First-principles data

compound; space group; system; theory; remark; result
L21 TaCo2Al; -; palladium substitutional on tantalum, 1 in 8; DFT (r2SCAN); -; "DOS near EF (about ±0.4 eV) 0.291 states/eV per atom; spin polarisation in the vicinity of the Fermi level 50.05 %; net spin magnetization integrated over the cell 17 μB; largest on-site spin moment 1.256 μB"
trigonal Hf2Ti2SSe7; P3m1, No. 156; -; vdW-DF3-opt2; -; DOS near EF (about ±0.4 eV) 0.283 states/eV per atom
orthorhombic Fe4O5; Cmcm, No. 63; -; hybrid DFT (HSE06); not the ground state; "DOS near EF (about ±0.4 eV) 0.130 states/eV per atom; spin polarisation in the vicinity of the Fermi level -100 %; largest on-site spin moment 4.039 μB"
tetragonal Y2ZnIn; P4/mmm, No. 123; -; r²SCAN+rVV10+SOC; -; DOS near EF (about ±0.4 eV) 0.587 states/eV per atom
orthorhombic Y2Pd3PtGe4; C222, No. 21; indium substitutional on palladium (5-fold site), 1 in 9; DFT-PBEsol; -; DOS near EF (about ±0.4 eV) 0.491 states/eV per atom
Ta3Au2; I4/mmm; neutral Ta vacancy (next to 2 Au and 12 Ta), 25-atom cell; DFT (r2SCAN); -; DOS near EF (about ±0.4 eV) 0.573 states/eV per atom
AlB2-type HfB2; -; -; hybrid DFT (HSE06); -; DOS near EF (about ±0.4 eV) 0.076 states/eV per atom
tetragonal Sr2Au3Zn4Sn; P-4m2, No. 115; neutral vacant zinc site (site 2 of 3), 30-atom cell; optPBE-vdW; -; DOS near EF (about ±0.4 eV) 0.424 states/eV per atom
trigonal Nb2Mo2Se5Te3; P3m1, No. 156; -; optB88-vdW; -; "DOS near EF (about ±0.4 eV) 0.456 states/eV per atom; spin polarisation in the vicinity of the Fermi level -2.06 %; largest on-site spin moment 0.213 μB"
rhombohedral Bi; R-3m, No. 166; -; hybrid DFT (HSE06); doubtful; DOS near EF (about ±0.4 eV) 0.109 states/eV per atom
orthorhombic LaMn2Ge2N; Cmmm, No. 65; -1% biaxial strain in the (001) plane; hybrid DFT (HSE06); -; "DOS near EF (about ±0.4 eV) 0.389 states/eV per atom; largest on-site spin moment 3.736 μB; strain energy 1.817 meV per atom; average in-plane stress (σxx + σyy)/2 (tensile > 0) -1.708 GPa"
antiperovskite Cr3PtN; -; -; DFT-PBEsol; "not the ground state; doubtful"; DOS near EF (about ±0.4 eV) 1.245 states/eV per atom